Simulation summary

HfZrVSe$_{6}$ (space group R3)
functional: PBEsol+DMFT
electronic heat capacity coefficient γ: 52.695 mJ/(mol K²)